r²SCAN predicts that PbTcF6 (space group C2/m) has a Neel temperature of 2.3 K, a mean field temperature of 3.0 K, a Curie Weiss temperature of -3.9 K, a magnon bandwidth of 0.59 meV, a fastest magnon speed of 0.46 km/s and a slowest magnon speed of 0.23 km/s. r²SCAN predicts that Sc6C3S (space group P21/m) has a resistivity times mean free path along worst axis of 163 ×10⁻¹⁶ Ω m² and a spin polarisation of current of 22 %. r2SCAN with HSE06 band edges predicts that the selenium vacancy (V_Se) in CdZn4Se4S (space group Imm2) (site 4d at 0 0.3 0.27) (remark: further charges may be stable) has a transition level above valence band (+2/0) of 1.46 eV and a transition level below conduction band (+2/0) of 0.84 eV. OFR2 predicts that Pd3AuSb8 (space group R-3) has a density of states within about 0.4 eV of the Fermi level of 0.355 states/eV per atom. r²SCAN gives TaPd6Ga (space group P4/mmm) a states at the Fermi level of 0.14 per eV per atom. r²SCAN gives YCuP2 (space group Fmm2) a field gradient Vzz (Y) of 2.61 ×10²¹ V/m², a field gradient's asymmetry (Y) of 0.36, a field gradient Vzz (Cu) of 0.66 ×10²¹ V/m², a field gradient's asymmetry (Cu) of 0.27, a quadrupole coupling size (Cu) of 3.51 MHz and a highest NQR line (Cu) of 1.78 MHz. strained cells' stresses (r2SCAN+rVV10) predicts that BaSe2S (space group P21) (temperature: 600, bands: hse06, carriers: electrons, doping: 19) has a longitudinal modulus, as AMSET was given it of 73 GPa. r²SCAN predicts that Y3Ni2Rh2Si4 (space group Immm) has a mean Bader basin volume (Y) of 14.9 Å³, a mean Bader basin volume (Ni) of 18.5 Å³, a mean Bader basin volume (Rh) of 18.9 Å³ and a mean Bader basin volume (Si) of 17.4 Å³.